r2SCAN+rVV10 predicts that trigonal Cs₃SrPu₂Br₉ (cesium strontium plutonium bromide) [No. 164] has a net magnetic moment μ of 0.80 μ_B/atom.

HSE06 gives valence-band holes in cubic Cs₂KSmCl₆ (cesium potassium samarium chloride) [No. 225] a Seebeck coefficient S at T = 300 K and doping concentration 1e+18 cm⁻³ of 756 μV K⁻¹, a Seebeck coefficient S at T = 300 K and doping concentration 1e+19 cm⁻³ of 557 μV K⁻¹, a Seebeck coefficient S at T = 300 K and doping concentration 1e+20 cm⁻³ of 359 μV K⁻¹ and a Seebeck coefficient S at T = 300 K and doping concentration 1e+21 cm⁻³ of 158 μV K⁻¹.

r2SCAN predicts that monoclinic LaCuTeS [No. 14] has a me* (18° from c*) of 0.23 m0, an electron effective mass along b of 0.62 m0 and an electron m* at 18° relative to the a axis of 2.2 m0.

r2SCAN+rVV10 gives amorphous AlSiBaON (24.5 at.% Al, 14.8 at.% Si, 3 at.% Ba, 34.6 at.% O and 23.1 at.% N) (remark: a learned potential made the glass; this method failed its lab check; its conductivities tend to be low) a harmonic (Allen-Feldman) thermal conductivity at 100 K of 0.453 W m-1 K-1, a harmonic (Allen-Feldman) thermal conductivity at 150 K of 0.713 W m-1 K-1, a harmonic (Allen-Feldman) thermal conductivity at 200 K of 0.908 W m-1 K-1, a harmonic (Allen-Feldman) thermal conductivity at 250 K of 1.05 W m-1 K-1, a harmonic (Allen-Feldman) thermal conductivity at 400 K of 1.30 W m-1 K-1 and a harmonic (Allen-Feldman) thermal conductivity at 500 K of 1.38 W m-1 K-1.

r2SCAN predicts that orthorhombic Y₃AlSi₃ (yttrium aluminum silicide) [No. 63] has a plasma energy ħω_p of 2.92 eV, a Fermi velocity vF (rms) of 3.88 ×10⁵ m/s, an electrical resistivity times electron MFP of 23.9 ×10⁻¹⁶ Ω m², a ħω_p,min of 2.63 eV, a largest principal plasma frequency of 3.35 eV and a ρ0λ along the best axis of 18.2 ×10⁻¹⁶ Ω m².

r2SCAN predicts that triclinic Na₂Ba₂UO₂S₄ [No. 2] has a modulus of rigidity of 22.2 GPa, a Young's modulus E of 56.9 GPa, a Poisson ratio of 0.28, a ρ of 4.63 g/cm³, an inverse volume compressibility of 42.3 GPa and a universal anisotropic index of 0.94.

rVV10 predicts that trigonal TaNbTe₄ (tantalum niobium telluride) [No. 156] (2 + 2 superlattice) has a calculated band gap of 0.00 eV.

r2SCAN+SOC predicts that tetragonal K₂CrH₅ (potassium chromium hydride) [No. 123] (remark: not the ground state) has a net magnetic moment μ of 0.38 μ_B/atom.